{"formula": "AlNZr₃", "sg": "Cmcm, #63", "xc": "r2SCAN meta-GGA", "width of the hyperbolic range of photon energy [eV]": 0.00, "chroma C*": 4, "lightness L*": 75, "redness a*": -1, "yellowness b*": 4, "least plasma energy over polarisations [eV]": 1.83}
{"formula": "HfTi5C3", "sg": "C2/m", "xc": "r2SCAN meta-GGA", "width of the hyperbolic range of photon energy [eV]": 0.00, "chroma C*": 2, "lightness L*": 71, "redness a*": -2, "yellowness b*": -1, "least plasma energy over polarisations [eV]": 3.00}
{"formula": "Cu₇Zr₂", "sg": "C2/m, #12", "xc": "r2SCAN meta-GGA", "width of the hyperbolic range of photon energy [eV]": 0.00, "chroma C*": 4, "lightness L*": 80, "redness a*": 1, "yellowness b*": 4, "least plasma energy over polarisations [eV]": 3.19}